Computed values

* sodium thioarsenate in #217: r²SCAN volume of the unit cell (16 atoms) 349.6 Å³